DFT results

Q: What does TM give for trigonal C$_{4}$CrSiTi$_{2}$ in P3m1?
A: The unit cell volume is 94.20 Å³ and the number of atoms in the cell is 8.

Q: What does SevenNet-l3i5 (machine-learned potential) give for Au2AlGa3 in Pn-3m?
A: The volume of the unit cell (12 atoms) is 235.1 Å³.

Q: What does r2SCAN+U+rVV10 give for monoclinic Br$_{8}$MnTl$_{5}$ in C2?
A: The cell volume (56 atoms) is 1786 Å³ and the volume per atom is 31.89 Å³.

Q: What does GGA-PBEsol give for tetragonal OSeZr in I$\bar{4}$m2?
A: The unit cell volume is 237.8 Å³ and the number of formula units Z is 4.

Q: What does r2SCAN+rVV10 give for trigonal MoS$_{7}$SeSn$_{3}$ in P3m1?
A: The unit-cell volume (12 atoms) is 265.4 Å³.

Q: What does r2SCAN+rVV10 give for trigonal ScTe$_{2}$Y in P$\bar{3}$m1?
A: The unit cell volume (4 atoms) is 109.3 Å³.

Q: What does PET-MAD-S 1.6 (machine-learned potential) give for YZr2Rh2Pt in I4/mmm?
A: The volume of the unit cell is 456.9 Å³ and the number of formula units Z is 4.

Task: estimate the GAM result for orthorhombic CuTa$_{9}$ in Cmmm.
Answer: volume of the conventional unit cell 357.1 Å³, number of formula units Z 2 and volume per atom 17.86 Å³

Task: estimate the GGA-PBEsol result for ilmenite-type CdO$_{3}$Sn.
Answer: unit-cell volume (hexagonal axes) 389.3 Å³ and number of formula units Z 6

Task: estimate the GGA-PBEsol result for tetragonal Ba$_{2}$O$_{6}$SnTa in P4/mmm.
Answer: unit cell volume (20 atoms) 278.1 Å³ and volume per atom 13.90 Å³

Task: estimate the r²SCAN result for rhombohedral La$_{2}$Mg$_{17}$ in R$\bar{3}$m.
Answer: unit cell volume (hexagonal axes) 1410 Å³, number of atoms in the cell 57 and volume per atom 24.74 Å³

Q: What does r²SCAN give for ErCuAs₂ in P4/nmm, tetragonal?
A: The cell volume V (Z = 2) is 145.8 Å³ and the volume per atom is 18.22 Å³.

Q: What does r²SCAN give for monoclinic NbO$_{4}$Os in Pc?
A: The cell volume is 134.3 Å³ and the number of formula units Z is 2.

Q: What does r²SCAN give for ilmenite-type NaNbO$_{3}$ in R$\bar{3}$?
A: The cell volume (hexagonal axes, 30 atoms) is 382.7 Å³.

Task: estimate the PET-OMAD-S (machine-learned potential) result for wurtzite BP in P6$_{3}$mc.
Answer: cell volume (Z = 2) 46.23 Å³

Task: estimate the r2SCAN+U result for tetragonal CrO$_{6}$SbTi in P$\bar{4}$2$_{1}$m.
Answer: unit cell volume (18 atoms) 193.5 Å³ and volume per atom 10.75 Å³